First-principles data

Al<sub>4</sub>GaInN<sub>6</sub> [No. 156] by GGA-PBEsol => cell volume V (Z = 1) 136.8 Å³
2H-tungsten disulfide [No. 194] by GFN1-xTB (tight binding) (remark: doubtful: it relaxed to a cell whose proportions differ from the given one's by over 8%) => cell volume V (Z = 2) 102.5 Å³, volume per atom 17.08 Å³
CuRuTa2 [P4/mmm] by PET-OMat-S (machine-learned potential) => cell volume V (12 atoms) 186.4 Å³
Cr<sub>3</sub>SrK<sub>2</sub>H<sub>12</sub> [No. 166] by r²SCAN => cell volume V (hexagonal axes, 54 atoms) 652.9 Å³
Ba2IrRhSb2F2 [P-4m2] by PET-MAD-S 1.6 (machine-learned potential) => cell volume V (Z = 1) 182.2 Å³, volume per atom 22.78 Å³
D022 titanium trialuminide [No. 139] by LDA => cell volume V 121.3 Å³, number of atoms in the cell 8
Cs2AgCoI6 [P-3m1] by GGA-PBEsol => cell volume V (Z = 1) 377.3 Å³
NiWB<sub>2</sub> [No. 62] by r²SCAN => cell volume V 145.3 Å³, number of formula units Z 4
InZr<sub>4</sub>C<sub>2</sub> [No. 166] by r²SCAN => cell volume V (hexagonal axes) 376.7 Å³, number of atoms in the cell 21, volume per atom 17.94 Å³
Tl<sub>3</sub>Pd<sub>2</sub> [No. 164] by MACE-MPA-0 (machine-learned potential) => cell volume V 116.4 Å³, number of atoms in the cell 5
InGa3BBi5 [R3m] by GGA-PBEsol => cell volume V (hexagonal axes) 917.3 Å³, number of formula units Z 3
La2AlFeO6 [P4/mmm] by PET-OMat-S (machine-learned potential) => cell volume V 113.3 Å³, number of atoms in the cell 10
SeOF2 [P1] by MACE-MPA-0+D3(BJ) (machine-learned potential) => cell volume V 70.94 Å³, number of atoms in the cell 4
NiSi [P4/nmm] by PET-OMat-S (machine-learned potential) => cell volume V 46.29 Å³, number of atoms in the cell 4, volume per atom 11.57 Å³
Mg3Ru3Al2B16 [P-62m] by r²SCAN+rVV10 => cell volume V (24 atoms) 218.9 Å³, volume per atom 9.120 Å³
AlNaS<sub>2</sub> [No. 122] by r²SCAN => cell volume V 358.7 Å³, number of atoms in the cell 16, volume per atom 22.42 Å³